SevenNet-0 (machine-learned potential) predicts that Ag4Ga4Se3S5 (P1) has a cell volume V (16 atoms) of 376.1 Å³.

PET-OMat-S (machine-learned potential) gives Sr2AlFeO6 (P4/mmm) a volume of the conventional unit cell (10 atoms) of 115.5 Å³ and a volume per atom of 11.55 Å³.